Simulation summary

CuInSiSe4 (I-4) was studied in r²SCAN+rVV10 shifted to the HSE06 gap, where its n∞ equals 2.66, its electronic part of the relative permittivity (εel) equals 7.09, its n(589 nm) equals 2.98, its optical birefringence (λ → ∞) equals 0.059, its 589 nm birefringence equals 0.117 and its direct absorption onset at α = 1 μm⁻¹ equals 2.22 eV.
Within r2SCAN, ZnIn5 (P-6m2) is found to have a volume per atom of 24.6 A^3/atom.
Within r2SCAN, Rh5Pt4Zn (Pmmm) is found to have an E_form of -0.08 eV per atom.
Within r²SCAN with HSE06 band edges, N on Si's site in C40 CrSi2 (P6222) (in the growth that favours it most) (remark: further charges may be stable) is found to have a defect formation energy E^f for a mid-gap Fermi level of 4.50 eV.
Within r²SCAN+rVV10, Li2Cu2Br5 (P-1) is found to have an electron effective mass of 4.30 m₀.
Within r2SCAN, La2Ir4AlGe3 (P-4m2) is found to have a modulus of rigidity of 47.5 GPa, a Young's modulus of 130 GPa, a Poisson ratio (ν) of 0.36, a mass density of 11.5 g/cm^3, a bulk modulus of 158 GPa and an AU of 0.43.
Within r2SCAN, a (011)-oriented NiRu3Al4 surface (Pmmm) (a half-occupied layer of NiAl termination above RuAl) is found to have a γ_avg of 2.72 J/m2 and an average isotropic surface stress (positive = tensile) of 1.5 N/m.
Ba2Y(CO3)2F3 (Pbcn) was studied in r2SCAN, where its principal EFG component Vzz at the Ba site equals -7.90 ×10²¹ V/m², its asymmetry parameter of the electric field gradient at Ba equals 0.55, its absolute value of eQV_zz/h at the barium nucleus equals 45.1 MHz, its Ba NQR frequency ν_NQR (highest line) equals 23.7 MHz, its principal EFG component Vzz at the Y site equals 1.36 ×10²¹ V/m² and its asymmetry parameter of the electric field gradient at Y equals 0.28.
Ba6NiIn2 (P-62m) was studied in PBEsol, where its magnetization M equals 0.00 μB/atom.
C17H16N2O4 (P-1) was studied in r²SCAN+rVV10, where its electron effective mass equals 6.50 m₀.
ZnBeSe2 (Cm) was studied in r2SCAN, where its C44 equals 47.8 GPa, its C55 equals 42.5 GPa, its C66 equals 31.8 GPa, its C15 equals 4.0 GPa, its C25 equals 9.6 GPa and its C35 equals -14.4 GPa.
Within r2SCAN, Nb3VMn8 (P1) is found to have a nearest-neighbour spacing d(Mn–Mn) of 2.40 Å, a distance between the nearest vanadium and manganese atoms of 2.78 Å and a distance between the nearest niobium and manganese atoms of 2.79 Å.